First-principles data

Calculations on the Si/a-Al0.9Sr0.1O1.45 interface with dielectric-dependent PBE0 (remark: a learned potential made the glass; this method failed its lab check) yield a calculated dielectric film band gap (Eg) of 7.158 eV.
With dielectric-dependent PBE0, we obtain for amorphous Al0.8Si0.2O0.36N0.83 on GaN (remark: a learned potential made the glass) a calculated dielectric film band gap (Eg) of 4.561 eV.
With dielectric-dependent PBE0, we obtain for the InGaAs2/a-Nb2O5 interface (remark: a learned potential made the glass; this method failed its lab check) a calculated dielectric film band gap (Eg) of 5.268 eV.
Calculations on the GaN/a-P0.9Al0.1O2.4 interface with dielectric-dependent PBE0 (remark: a learned potential made the glass) yield a calculated dielectric film band gap (Eg) of 9.35 eV.
With dielectric-dependent PBE0, we obtain for the Ge/a-Si0.9Y0.1O1.95 interface (remark: a learned potential made the glass; this method failed its lab check) a calculated dielectric film band gap (Eg) of 8.859 eV.
Calculations on the GaN/a-La0.7P0.3O1.8 interface with dielectric-dependent PBE0 (remark: a learned potential made the glass) yield a calculated dielectric film band gap (Eg) of 6.261 eV.
With dielectric-dependent PBE0, we obtain for the Si/a-Ta0.8Hf0.2O2.4 interface (remark: a learned potential made the glass; this method failed its lab check) a calculated dielectric film band gap (Eg) of 5.757 eV.
With dielectric-dependent PBE0, we obtain for the GaN/a-MgO0.86N0.1 interface (remark: a learned potential made the glass) a calculated dielectric film band gap (Eg) of 4.18 eV.